Computed values

When Sr2LuBiO6 (Fm-3m) is calculated with r2SCAN+D3(BJ) (remark: doubtful), the hole conductivity effective mass (directional harmonic mean) is 0.922 m₀. We ran r2SCAN+rVV10 on MnZn4Te5 (P3m1) and found that its me* in the ab plane is 3.1 m₀ and its electron mass parallel to the c-axis is 44 m₀.